Simulation summary

Crystal; Symmetry; Method; Remark; Result
Cu2S; P43212; r²SCAN+rVV10; -; "volume of the unit cell 172.2 Å³; number of formula units Z 4"
HfZr2C2; C2/m; PBEsol; doubtful: it relaxed to a cell whose proportions differ from the given one's by over 8%; "volume of the conventional unit cell (10 atoms) 150.4 Å³; volume per atom 15.04 Å³"
Nd2InTe; Cmcm; r²SCAN+rVV10; -; "unit cell volume 499.4 Å³; number of formula units Z 4; volume per atom 31.21 Å³"
ScVO; P4/nmm; r2SCAN; -; "conventional cell volume 72.30 Å³; number of atoms in the cell 6"
Sb2FeAlO6; C2/m; MACE-MPA-0 (machine-learned potential); -; cell volume (Z = 2) 245.4 Å³
In2AlAs3; P-3m1; PET-OMAD-S (machine-learned potential); -; "volume of the unit cell 126.3 Å³; number of atoms in the cell 6"
NiAgIn4; P4/mmm; LDA; -; cell volume V (Z = 1) 123.0 Å³
LiBi; P4/mmm; PW91; -; "unit cell volume 48.29 Å³; number of atoms in the cell 2; volume per atom 24.14 Å³"
C10H12N4O5S; P1; MACE-MPA-0+D3(BJ) (machine-learned potential); -; "unit cell volume 325.1 Å³; number of atoms in the cell 32"
TaSiC2; Pm; LDA; -; "unit cell volume 236.6 Å³; number of formula units Z 5"
Cu6MgO4; P63mc; rigid-ion Morse (force field); doubtful: it relaxed to a cell whose proportions differ from the given one's by over 8%; "cell volume V (22 atoms) 183.3 Å³; volume per atom 8.331 Å³"
Cs2SnCl5Br; I4mm; PET-OMat-S+D3(BJ) (machine-learned potential); -; "unit cell volume 584.8 Å³; number of atoms in the cell 18"
Zn16Ge15Sb32Po; P-4; HSEsol; -; volume of the unit cell (64 atoms) 1813 Å³
Cs4CdSb2; R-3m; r²SCAN+rVV10; -; "conventional cell volume (hexagonal axes) 1137 Å³; number of formula units Z 3"
YTaO4; Cmc21; SevenNet-l3i5 (machine-learned potential); -; volume of the conventional unit cell (24 atoms) 327.3 Å³
SrGe6N8; Imm2; r2SCAN; -; "cell volume V 408.7 Å³; number of formula units Z 2; volume per atom 13.62 Å³"